Computed values

We ran r²SCAN on FrBrF₂ (No. 166) and found that its energy above the convex hull is 0.0 meV/atom, its ρ is 4.31 g/cm^3 and its formation energy E_f calculated with spin–orbit coupling (SOC) is -1.845 eV atom⁻¹.
We ran r²SCAN on MnAl2H5 (I4mm) and found that its DOS effective mass md* of the conduction band is 4.2 mₑ, its electron effective density of states (Nc) at 300 K is 2.2e+20 per cm³, its E_CB2 − E_CB1 is 0.97 eV, its effective hole mass is 0.82 mₑ, its hole DOS effective mass is 0.97 mₑ and its 300 K effective density of valence-band states NV is 2.4e+19 per cm³.
When YNiSb (No. 194) is calculated with r²SCAN, the principal component of the electric field gradient at the yttrium site is -0.78 ×10²¹ V/m², the electric field gradient asymmetry η at the yttrium nucleus is 0.00, the principal component of the electric field gradient at the nickel site is 2.65 ×10²¹ V/m², the electric field gradient asymmetry η at the nickel nucleus is 0.00, the magnitude of CQ(Ni) is 10.4 MHz and the highest nuclear quadrupole resonance frequency of nickel is 5.18 MHz.
When Cd₅OS₄(118) surface (No. 119) is calculated with r2SCAN+rVV10, the surface energy per unit area is 0.7 J m-2.
We ran r²SCAN on BaHfTa₂O₈ (No. 164) and found that its bulk elastic modulus is 66 GPa.
When Ti₂TeSe (No. 187) is calculated with PBEsol+DMFT, the largest persistent d-electron local moment in the paramagnet is 0.302 μB, the max. instantaneous d moment is 1.716 μB and the mass enhancement m*/m is 1.390.
We ran HSE06 + SOC on In0.4375Al0.5625P/Al0.875Ga0.125As on GaAs(110) and found that its valence band offset ΔEv (positive if lower in Al₀.₈₇₅Ga₀.₁₂₅As) is -0.338 eV, its calculated band gap of In₀.₄₃₇₅Al₀.₅₆₂₅P is 2.196 eV and its calculated band gap of Al₀.₈₇₅Ga₀.₁₂₅As is 1.961 eV.
When ErCoO₃ (No. 62) is calculated with r2SCAN+U, the mean Bader effective charge QB of Er is 2.21 e, the mean Bader effective charge QB of Co is 1.50 e and the mean Bader effective charge QB of O is -1.23 e.
We ran r2SCAN+U on La₂MnO₅ (No. 14) and found that its bulk/shear modulus ratio is 2.08, its compressional wave velocity is 5.69 km/s, its transverse acoustic velocity is 3.08 km/s, its Debye sound velocity vD is 3.44 km/s, its TD is 440 K and its κ_min is 1.2 W/mK.
We ran HSE06 on NbAl (No. 11) and found that its DOS within ~0.2 eV of EF is 0.382 states/eV per atom and its Fermi-surface average of vF is 5.513 10⁵ m/s.
We ran r2SCAN + SOC on negative charge carriers (e⁻) in TiCoP (No. 62) (remark: The undoped crystal's own electrons and holes change the coefficient by 10 μV/K or more up to 10²⁰ per cm³ at 300 K, up to 10²¹ at 600 K and up to 10²¹ at 900 K, and the second set's often at heavier doping and lower temperature too. Those values, of which some even have their sign reversed, hang on the overlap, and on giving electrons and holes the same relaxation time. r2SCAN can close a real gap. HSE06 gives these bands no gap) and found that its Seebeck coefficient (1e+18 cm⁻³ doping, 600 K) is -7 μV/K, its Seebeck coefficient (1e+19 cm⁻³ doping, 600 K) is -7 μV/K, its Seebeck coefficient (1e+20 cm⁻³ doping, 600 K) is -12 μV/K and its Seebeck coefficient (1e+21 cm⁻³ doping, 600 K) is -42 μV/K.
We ran r²SCAN on Ac₂Ag₂In (No. 65) and found that its closest Ag–Ag contact distance is 2.85 Å, its Ag–In nearest-neighbor distance is 3.09 Å and its Ac–Ag nearest-neighbor distance is 3.34 Å.
We ran r2SCAN+rVV10 on AuInSe₂ (No. 121) and found that its energy above the convex hull is 16 meV/atom, its cohesive energy of the solid is 3.39 eV atom⁻¹, its ρ is 7.04 g/cm^3 and its formation energy E_f calculated with spin–orbit coupling (SOC) is -0.417 eV atom⁻¹.
We ran r2SCAN + SOC on La5AgSe8 (I-4) and found that its intrinsic conductivity per unit relaxation time (σ/τ) at T = 900 K is 0.00020 ×10¹⁸ per Ω m s.
Experiment gives TeO2 (P41212) a thermal conductivity of 3 W/(m K) (paratellurite, in the basal plane) and a thermal conductivity of 3 W/(m K) (paratellurite, single crystal). We ran r²SCAN on α-TeO2 (P41212) (at 300 K) and found that its κL,a is 3.1 W/mK, its κ_lat (b axis) is 3.1 W/mK and its phonon thermal conductivity parallel to c is 3.4 W/mK.
We ran PET-OMat-S (machine-learned potential) on Zr₂Ti₂GeSi (No. 99) (-1% biaxial strain in the (001) plane) and found that its softest optical mode frequency at q = 0 (negative if unstable) is 124.8 1/cm.